1. Mg1 Sb2 [Immm, #71]: r2SCAN+rVV10 cell volume (Z = 4) 310.3 Å³
2. N8 Sc7 Y1 [Cmmm, #65]: SevenNet-0 (machine-learned potential) cell volume (Z = 2) 381.9 Å³